Simulation summary

Holes in B4C [Cm] was studied in PBEsol on HSE06 bands (remark: Along at least one direction, the mobility isn't converged; The power factor isn't converged with the carriers' mesh of wavevectors), where its effective density of states at 300 K equals 1.2 ×10¹⁹ per cm³, its modelled Seebeck coefficient at 1e18 per cm3 at 300 K equals 380 μV/K, its modelled highest power factor at 300 K equals 29 μW/(cm K²), its electronic permittivity equals 6.40, its static permittivity equals 7.6 and its highest phonon energy equals 206 meV.